First-principles data

| Crystal | Space group | Theory | Mean atomic volume [Å³ per atom] |
|---|---|---|---|
| IrSF | R-3 | r²SCAN+rVV10 | 15.9 |